PET-OMat-S (machine-learned potential) predicts that cubic TlKHgTe (thallium potassium mercury telluride) (F4̄3m, No. 216) has a unit cell volume (Z = 4) of 565.2 Å³.
r2SCAN predicts that rhombohedral Sc₂Al₄C₅ (scandium aluminum carbide) (R3̄m, No. 166) has a conventional cell volume (hexagonal axes, 33 atoms) of 392.7 Å³.
r2SCAN predicts that SrReO3 (C2/m) has a conventional cell volume (Z = 4) of 306.1 Å³ and a volume per atom of 15.30 Å³.
r2SCAN gives orthorhombic La₂O₃ (lanthanum sesquioxide) (Cmc2₁, No. 36) a unit cell volume (Z = 16) of 1330 Å³.
r²SCAN+rVV10 predicts that NaBiSe2 (R-3m) has a volume of the conventional unit cell (hexagonal axes) of 315.5 Å³, a number of atoms in the cell of 12 and a volume per atom of 26.29 Å³.
r2SCAN predicts that Ru2Co3Ni2 (Cm) (remark: doubtful) has a conventional cell volume of 165.8 Å³ and a number of atoms in the cell of 14.
r2SCAN predicts that monoclinic Ba1 Hf1 N2 O8 (C2/m, No. 12) has a unit cell volume of 312.0 Å³ and a number of atoms in the cell of 24.
r²SCAN+rVV10 predicts that Nb2NiTe2Se4 (C2/m) has a volume of the conventional unit cell of 432.7 Å³ and a number of formula units Z of 2.